Calculated properties

HSE06 run on trigonal VSnS4 (P-3m1) (remark: another spin order may be lower) finished: magnetic moment = 1.00 μB per formula unit
LDA run on trigonal Zr30BeIn4CBi18 (P31m) finished: net moment per formula unit = 0.00 μB
r²SCAN run on UAl2Ge (P4/mmm) finished: magnetic moment = 0.00 μB per formula unit
HSE06 run on FeGa (Pm-3m) (remark: doubtful: the run may have ended in a false, metastable or unconverged electronic or spin state) finished: total spin moment per formula unit = 2.85 μB
r²SCAN run on Y2Te3 (R-3m) finished: net magnetic moment per f.u. = 0.00 μ_B
GGA-PBEsol run on monoclinic MgSn2CoO4 (Pm) finished: total spin moment = 0.00 μB/formula unit
LDA run on hexagonal YCo5 (P6/mmm) finished: net magnetisation = 6.56 μB per formula unit
HSE06 run on cubic ZrRh2Cd (Fm-3m) finished: net moment per formula unit = 0.00 μB
MVS run on tetragonal Ag2Co3 (I4/mmm) (remark: another spin order may be lower) finished: magnetic moment = 5.51 μB per formula unit
r²SCAN run on orthorhombic LuWRe (Imma) finished: magnetic moment = 0.00 μB/formula unit
r²SCAN+rVV10 run on triclinic Mg2ZnCoF8 (P-1) (remark: another spin order may be lower) finished: total magnetic moment = 3.0 μB/formula unit
PW91 run on calcite-type VBO3 (R-3c) finished: net moment = 2.0 μB/formula unit
r²SCAN run on monoclinic MgMoCo (Pm) (remark: the magnetic order is undecided) finished: magnetic moment per formula unit = 1.81 μB
optB86b-vdW run on NiCO3 (R-3c) (remark: in its own antiferromagnetic order) finished: total spin moment = 0.00 μB/formula unit
revPBE run on tetragonal Ni6InSn (P4/mmm) (remark: another spin order may be lower) finished: net moment per formula unit = 0.84 μB
GGA-PBEsol run on tetragonal CoPt2Fe2 (I4mm) (remark: another spin order may be lower) finished: net moment per formula unit = 8.08 μB
r²SCAN+rVV10 run on tetragonal LaSbS (I4/mmm) finished: total magnetic moment = 0.00 μB/formula unit
r²SCAN run on hexagonal ZrCuBe (P63/mmc) finished: total magnetic moment per formula unit = 0.52 μB
r²SCAN+rVV10 run on monoclinic Cs5S2Cl (P21/c) finished: magnetic moment = 0.00 μB per formula unit
r²SCAN run on Na3PO4 (Pmn21) finished: magnetic moment = 0.00 μB/formula unit
r²SCAN+rVV10 run on hexagonal V2MoS4Se2 (P-6m2) (remark: another spin order may be lower) finished: magnetic moment = 1.95 μB/formula unit
r²SCAN+D4 run on orthorhombic TiGeTe2Se (Pnma) finished: magnetic moment = 0.00 μB per formula unit
r²SCAN run on tetragonal K2Ba10Sb(BO3)6I (I4/mcm) finished: net magnetic moment = 0.00 μB/formula unit
r²SCAN run on MnAuSi2 (Pmmn) finished: magnetic moment = 0.00 μB/formula unit
r²SCAN run on monoclinic Er2Zr2O7 (C2/m) (remark: another spin order may be lower) finished: net magnetic moment per f.u. = 6.00 μ_B
r²SCAN+rVV10 run on cubic Cs2NaWCl6 (Fm-3m) finished: magnetic moment = 0.00 μB per formula unit
HSE06 run on rhombohedral CsBaLa3Sb2TeSeS (R3m) finished: total magnetic moment per formula unit = 0.00 μB
r²SCAN+rVV10 run on orthorhombic SrNdCuS3 (Pnma) (remark: 4f moments left out) finished: total magnetic moment = 0.00 μB per formula unit
r²SCAN run on monoclinic Li2SnO3 (lithium metastannate) (C2/m) finished: magnetic moment = 0.00 μB/formula unit
r²SCAN+rVV10 run on monoclinic SrCaMgSi2O7 (P21) finished: total spin moment = 0.00 μB per formula unit
PBEsol+SOC run on hexagonal AuNiO2 (P63/mmc) finished: total magnetic moment = 0.89 μB per formula unit
r²SCAN run on hexagonal TiFe6Ge6 (P6/mmm) finished: magnetic moment = 0.00 μB per formula unit